When tolbachite (cupric chloride) is calculated with DFT (PBEsol) (remark: in its own antiferromagnetic order), the magnetic moment is 0.00 μB/atom.
We ran DFT (r2SCAN) on UPdGe (Pnma) and found that its magnetic moment is 0.00 μB/atom.